Simulation summary

- Ru2RhGa3 (Cmmm, #65): r2SCAN convex hull distance ΔE_hull 2 meV/atom, cohesive energy of the solid 4.92 eV atom⁻¹, total DOS at the Fermi energy 0.53 per eV per atom, Sommerfeld parameter γ from the bare DOS at E_F 7.44 mJ/(mol K²), D_calc 10.57 g/cc
- CsTi3F9 (C2/m): r2SCAN+U convex hull distance ΔE_hull 4 meV/atom, total DOS at the Fermi energy 0.23 per eV per atom, Sommerfeld parameter γ from the bare DOS at E_F 7.2 mJ/(mol K²), D_calc 3.65 g/cc
- Sc4NiGa (C2/c, #15): r2SCAN convex hull distance ΔE_hull 99 meV/atom, cohesive energy of the solid 4.30 eV atom⁻¹, total DOS at the Fermi energy 0.87 per eV per atom, Sommerfeld parameter γ from the bare DOS at E_F 12.24 mJ/(mol K²), D_calc 4.14 g/cc
- SrCa3Mg3 (Cmmm, #65): r2SCAN convex hull distance ΔE_hull 96 meV/atom, cohesive energy of the solid 1.87 eV atom⁻¹, total DOS at the Fermi energy 0.73 per eV per atom, Sommerfeld parameter γ from the bare DOS at E_F 12.04 mJ/(mol K²), D_calc 1.84 g/cc